Computed values

When NiFeCaGe2 (I-4m2, no. 119) is calculated with r2SCAN, the hull distance is 46 meV per atom, the cohesive energy (E_coh) is 4.25 eV per atom, the N(EF) is 0.46 per eV per atom, the unrenormalized Sommerfeld coefficient γ0 is 5.40 mJ/(mol K²) and the theoretical density is 5.91 g/cm3. When PdNi2Co3 (C2/m, no. 12) is calculated with r2SCAN, the hull distance is 63 meV per atom, the cohesive energy (E_coh) is 4.56 eV per atom, the N(EF) is 0.84 per eV per atom, the unrenormalized Sommerfeld coefficient γ0 is 11.82 mJ/(mol K²) and the theoretical density is 9.67 g/cm3.